DFT results

orthorhombic Co4GaGe3 (cobalt gallium germanide) [Pmc21], at 4.5 GPa; PBE; first-shell Ga bond distance (max.): 2.931 angstrom; ΔV/V: -2.876 %